First-principles data

Q: What does r2SCAN+D3(BJ) give for orthorhombic As3 Ga1 In3 Sb1 (space group Amm2)?
A: The unit cell volume (16 atoms) is 450.3 Å³.

Q: What does BLYP give for c-BP?
A: The unit cell volume (Z = 4) is 99.98 Å³ and the volume per atom is 12.50 Å³.

Task: estimate the r²SCAN result for CuCrSnSe4 (space group Imma).
Answer: unit cell volume (Z = 4) 618.8 Å³

Task: estimate the revTPSS result for In2GaAs3 (space group P3m1).
Answer: unit cell volume (6 atoms) 160.1 Å³

Q: What does PET-OMat-S (machine-learned potential) give for orthorhombic Ag1 Al6 Co6 Cu2 (space group Fmmm)?
A: The unit cell volume is 759.1 Å³, the number of atoms in the cell is 60 and the volume per atom is 12.65 Å³.

Q: What does PET-OMat-S (machine-learned potential) give for orthorhombic Ba2 Co1 N2 Zn1 (space group Pmmm)?
A: The unit cell volume is 122.0 Å³ and the number of atoms in the cell is 6.

Q: What does TPSS give for cubic O6 Sc1 Sn2 Ta1 (space group Fm-3m)?
A: The unit cell volume is 537.2 Å³, the number of formula units Z is 4 and the volume per atom is 13.43 Å³.

Task: estimate the revPBE result for Nb3Ir (space group Pm-3n).
Answer: unit cell volume 138.9 Å³, number of formula units Z 2 and volume per atom 17.36 Å³

Q: What does LAK give for trigonal As1 Cl1 Hg2 (space group P3m1)?
A: The unit cell volume is 130.4 Å³ and the number of formula units Z is 1.

Task: estimate the PBE+U result for NaFeO2 (space group Pna21).
Answer: unit cell volume 225.4 Å³, number of atoms in the cell 16 and volume per atom 14.09 Å³

Q: What does r²SCAN give for VNbAs2P2 (space group Cm)?
A: The unit cell volume is 192.5 Å³ and the number of formula units Z is 2.

Q: What does r2SCAN+rVV10 give for rhombohedral C2 Cl9 P1 (space group R-3m)?
A: The unit cell volume (hexagonal axes, 72 atoms) is 1593 Å³.

Task: estimate the r²SCAN result for tetragonal Ca1 Cs1 Fe4 P4 (space group P4/mmm).
Answer: unit cell volume 183.8 Å³, number of formula units Z 1 and volume per atom 18.38 Å³

Q: What does revPBE give for GdFeO3 (space group Pnma)?
A: The unit cell volume is 239.0 Å³ and the number of atoms in the cell is 20.

Task: estimate the r²SCAN result for hexagonal B6 Nb1 Sc2 (space group P6/mmm).
Answer: unit cell volume (9 atoms) 86.58 Å³

Q: What does r²SCAN give for Sc3ReOs2Ge2B (space group Amm2)?
A: The unit cell volume (18 atoms) is 269.5 Å³.

Q: What does HSE06 give for orthorhombic Al1 Mo5 Pt1 Ti1 (space group Pmm2)?
A: The unit cell volume is 121.5 Å³, the number of formula units Z is 1 and the volume per atom is 15.19 Å³.

Q: What does MACE-MPA-0 (machine-learned potential) give for rhombohedral In1 Na1 S2 (space group R-3m)?
A: The unit cell volume (hexagonal axes) is 258.1 Å³ and the number of formula units Z is 3.

Q: What does PBEsol give for Nb2TaCo3 (space group Cm)?
A: The unit cell volume (Z = 4) is 332.8 Å³.

Task: estimate the r²SCAN result for monoclinic Ag2 Au8 Ni1 (space group C2/m).
Answer: unit cell volume (Z = 2) 370.9 Å³

Q: What does r²SCAN give for orthorhombic Al4 Hf1 O10 Ti1 (space group Amm2)?
A: The unit cell volume is 338.9 Å³, the number of formula units Z is 2 and the volume per atom is 10.59 Å³.

Task: estimate the SevenNet-0 (machine-learned potential) result for Ni2CuAl3 (space group Cmmm).
Answer: unit cell volume 150.1 Å³, number of atoms in the cell 12 and volume per atom 12.51 Å³

Q: What does PET-MAD-S 1.6 (machine-learned potential) give for AgSb (space group P21/m)?
A: The unit cell volume is 88.72 Å³ and the number of atoms in the cell is 4.

Q: What does r²SCAN give for tetragonal Cu9 Ge1 In2 (space group P4/mmm)?
A: The unit cell volume is 159.9 Å³ and the number of formula units Z is 1.